Calculated properties

r2SCAN with HSE06 band edges gives interstitial O in SrMgB2O5 (P21/c) (remark: further charges may be stable) a PL FWHM (300 K, electron capture, initial charge -1) of 0.99 eV.
r2SCAN with HSE06 band edges predicts that Ga vacancy in BiGaTeO6 (P312) (remark: further charges may be stable) has a PL FWHM (300 K, electron capture, initial charge 0) of 0.84 eV.
r2SCAN+rVV10 with HSE06 band edges gives sulfur on the bismuth site (SBi) in Bi2TeS2 (R3m) (3a position with (x, y, z) = (0, 0, 0)) a PL band width W(300 K) for hole capture by the 0 state of 0.32 eV.
r2SCAN+rVV10 with HSE06 band edges predicts that antimony on the selenium site (SbSe) in antimonselite (antimony selenide) (Wyck. 4c, x/a = 0.37, y/b = 0.25, z/c = 0.55) has a PL FWHM (300 K, electron capture, initial charge 0) of 0.31 eV.
r2SCAN with HSE06 band edges predicts that copper on the niobium site (CuNb) in CuNb13O33 (C2/m) (4i Wyckoff site with reduced coordinates (0.14, 0, 0.97)) (remark: further charges may be stable; By its imaginary polar vibration the perfect crystal would distort at 0 K, and these numbers are for the undistorted form) has a PL FWHM (300 K, electron capture, initial charge -2) of 0.54 eV.
r2SCAN with HSE06 band edges gives the tantalum self-interstitial (Ta_i) in Sr2TaN3 (C2/c) a PL FWHM (300 K, electron capture, initial charge +5) of 0.43 eV.
r2SCAN with HSE06 band edges gives an oxygen-site vacancy (VO) in Ba3In4O9 (R32) (Wyckoff 9d, x = 0.46, y = 0, z = 0) (remark: further charges may be stable; The perfect crystal gains by a distortion that a defect or a carrier set off in another calculation, so it is probably unstable at 0 K, and these numbers are for the undistorted form) a PL band width W(300 K) for hole capture by the +1 state of 0.55 eV.